{"compound": "RbHS (rubidium bisulfide)", "space_group": "Cmcm, no. 63", "system": "+2% equibiaxial strain in (001), other strain components zero", "method": "r²SCAN", "ε(0)": 6.1}
{"compound": "LiCaNiF6", "space_group": "P-31c", "method": "r2SCAN+U and PBEsol+U", "ε(0)": 7.3}